First-principles data

Task: estimate the WC result for C15 HfZn2 (space group Fd-3m).
Answer: cell volume 373.3 Å³ and number of formula units Z 8

Task: estimate the DFT (PBEsol) result for AcIn2La5 (space group I4/mmm).
Answer: cell volume (16 atoms) 504.6 Å³